Calculated properties

Re9C2N (P-62m, hexagonal) by GGA-PBEsol -> cell volume V (Z = 1) 146.1 Å³, volume per atom 12.17 Å³
BaY4In5 (P4/mmm, tetragonal) by PET-OMAD-S (machine-learned potential) -> cell volume V 273.0 Å³, number of formula units Z 1, volume per atom 27.30 Å³
C14 TiCr2 (P6_3/mmc, hexagonal) by GGA-PBE -> cell volume V (Z = 4) 161.5 Å³
FeWCl6 (Cm, monoclinic) by r2SCAN+U+rVV10 -> cell volume V (Z = 4) 785.9 Å³
Zr36TaGe17N18 (P-6m2) by r²SCAN -> cell volume V 1146 Å³, number of formula units Z 1, volume per atom 15.91 Å³
W5Ag2 (C2/m, monoclinic) by GGA-PBEsol -> cell volume V 223.2 Å³, number of formula units Z 2, volume per atom 15.94 Å³
Fe3Co3Pt2 (Pmmm, orthorhombic) by EAM (force field) -> cell volume V (Z = 1) 94.96 Å³, volume per atom 11.87 Å³
Cd2SiTe4 (I-4, tetragonal) by r2SCAN+rVV10 -> cell volume V 453.6 Å³, number of formula units Z 2
In3GaO6 (R3, rhombohedral) by MACE-MPA-0+D3(BJ) (machine-learned potential) -> cell volume V (hexagonal axes) 363.4 Å³, number of formula units Z 3, volume per atom 12.11 Å³
Nb4Cr2RuPd (Pm, monoclinic) by PET-OMat-S (machine-learned potential) -> cell volume V (Z = 1) 126.8 Å³
Cd2ZnSe3 (P3m1, trigonal) by GGA-PBEsol -> cell volume V (Z = 1) 157.4 Å³, volume per atom 26.23 Å³
Cs2Ag2TiS4 (P4_2/mcm, tetragonal) by LDA -> cell volume V (18 atoms) 458.8 Å³, volume per atom 25.49 Å³
Li2CaI4 (C2/m, monoclinic) by HSE -> cell volume V (Z = 2) 524.0 Å³
GaAl3AsSb3 (P3m1, trigonal) by SCAN+rVV10 -> cell volume V 220.8 Å³, number of formula units Z 1
FeGeAsO (P4/nmm, tetragonal) by r2SCAN+rVV10 -> cell volume V (Z = 2) 150.7 Å³
RbCO3 (R-3c, rhombohedral) by SevenNet-l3i5 (machine-learned potential) -> cell volume V (hexagonal axes) 641.2 Å³, number of atoms in the cell 30
PbTaNO2 (P4/mmm, tetragonal) by LDA -> cell volume V (Z = 1) 64.69 Å³
Ga2O3 (Pbcn) by PET-OMat-S+D3(BJ) (machine-learned potential) -> cell volume V 193.3 Å³, number of formula units Z 4
CsHgSbSe3 (Cc, monoclinic) by r2SCAN+rVV10 -> cell volume V 780.5 Å³, number of atoms in the cell 24
YCu2Zn2 (I4/mmm, tetragonal) by r²SCAN -> cell volume V 332.6 Å³, number of formula units Z 4
Tl4Sb4TeS7 (R3m, rhombohedral) by vdW-DF-cx -> cell volume V (hexagonal axes) 1276 Å³, number of atoms in the cell 48
Hf2Zr2TiN5 (R-3m, rhombohedral) by rSCAN -> cell volume V (hexagonal axes) 339.7 Å³, number of formula units Z 3, volume per atom 11.32 Å³
Zr2CrMnFe2 (Cmcm, orthorhombic) by GGA-PBEsol -> cell volume V 334.0 Å³, number of formula units Z 4
In2AsSb (P-4m2) by LDA -> cell volume V 244.0 Å³, number of atoms in the cell 8
Sc3HfPt2 (Pmc2_1, orthorhombic) by r²SCAN -> cell volume V 242.2 Å³, number of formula units Z 2
Ce3UB3C5 (Pmm2) by GGA-PBEsol -> cell volume V 148.5 Å³, number of formula units Z 1
Li2Si3O7 (Pbcm, orthorhombic) by r²SCAN -> cell volume V (48 atoms) 572.6 Å³
CsAgCl2 (Cmcm, orthorhombic) by GGA-PBE -> cell volume V 503.1 Å³, number of formula units Z 4
Au2MgSiO4 (C2/m) by GGA-PBEsol -> cell volume V 179.6 Å³, number of atoms in the cell 16
Cd2CuInS4 (I-42m, tetragonal) by PET-MAD-S 1.6 (machine-learned potential) -> cell volume V (16 atoms) 371.5 Å³
SrNiO2 (P212121) by r²SCAN -> cell volume V (Z = 4) 229.3 Å³
Cs2TlZn2F7 (I4/mmm, tetragonal) by r²SCAN -> cell volume V 402.0 Å³, number of atoms in the cell 24